Simulation summary

According to r2SCAN+U, a random alloy of MgVCrO₄ (space group I4₁/a) has an average first-neighbour V–O interatomic distance of 2.03 Å and an average first-neighbour Cr–O interatomic distance of 2.00 Å. At the r²SCAN level, a random alloy of (Sc₀.₁₂₅Gd₀.₈₇₅)₂O₃ (space group Ia-3) shows an average first-neighbour Sc–O interatomic distance of 2.18 Å and an average first-neighbour Gd–O interatomic distance of 2.32 Å. At the r²SCAN level, a random alloy of ZnSn₀.₂₅Si₀.₇₅P₂ (space group I-42d) shows an average first-neighbour Sn–P interatomic distance of 2.49 Å and an average first-neighbour Si–P interatomic distance of 2.27 Å.